Compound	Space group	System	Functional	Remark	Result
triclinic K4Ta2S11	No. 2	-	r2SCAN+rVV10	-	elastic constant (C11) 28.7 GPa; elastic constant (C12) 9.2 GPa; elastic constant (C13) 11.7 GPa; elastic constant (C22) 43.2 GPa; elastic constant (C23) 9.1 GPa; elastic constant (C33) 26.7 GPa
orthorhombic Rb2CdO2	No. 60	(001) surface, 9.4 Å slab	r2SCAN	-	calculated smallest direct gap 1.663 eV
MnCdCl2	C2/m	-	r2SCAN	-	transverse speed of sound in a polycrystal 1.252 km/s; elastic Debye temperature 138.0 K
monoclinic CsAg2IBr2	No. 11	-	HSE06	-	calculated least direct gap 3.13 eV; calculated band gap with spin-orbit coupling 2.98 eV; calculated least direct gap with spin-orbit coupling 2.98 eV
orthorhombic CaB4S7	No. 31	-	r2SCAN	-	elastic constant (C44) 43.5 GPa; elastic constant (C55) 42.6 GPa; elastic constant (C66) 41.9 GPa
monoclinic Ho3Co2Ge4	No. 12	-	r2SCAN	-	resistivity times mean free path along worst axis 45.8 ×10⁻¹⁶ Ω m²
orthorhombic Na2PtSe2	No. 36	[010] axis strained by +2.4%, remaining dimensions unchanged	HSE06	without LO-TO splitting	highest zone-center phonon frequency 227 cm⁻¹
BaLaAgSe2S	Cmcm	Se on S's site, in the growth that favours it most	r2SCAN+rVV10 with HSE06 band edges	-	formation energy with Fermi level in mid gap -0.02 eV
trigonal MgRu2O6	No. 150	(0001) surface, 6 O (out of 9 O) termination above Mg2Ru3 and, on the other side, 3 O (out of 9 O) termination above MgRu3, 9 O and Mg2Ru3	r2SCAN	-	mean surface energy 1.51 J/m²; mean tensile surface stress averaged over directions -1.4 N/m
triclinic CH3F2NOS	No. 2	external pressure of 1 GPa	rVV10	-	lowest optical phonon at the zone centre (negative if imaginary) 39.86 cm⁻¹
BaSrNi4Sn2	P-6m2	-	r2SCAN	metallic, and in good metals electrons carry most of the heat	bulk over shear modulus 2.36; longitudinal sound speed 4.03 km/s; transverse sound speed 2.10 km/s; mean sound speed 2.35 km/s; Debye temperature 248 K; minimum lattice thermal conductivity 0.58 W/(m K)
trigonal ZrTa2C3	No. 164	-	r2SCAN	-	bulk modulus 301 GPa